{"formula": "LaBi(100)/Cs2ZrCl6(100) interface", "xc": "r2SCAN+rVV10", "remark": "this method failed a lab check: work of separation", "work of separation [J/m²]": 0.174}
{"formula": "ZnGa2O4(111)/MoSe2(0001) interface", "xc": "r2SCAN+rVV10", "work of separation [J/m²]": 0.814, "shortest interfacial contact distance [Å]": 2.34, "interfacial dipole shift [eV]": 0.728}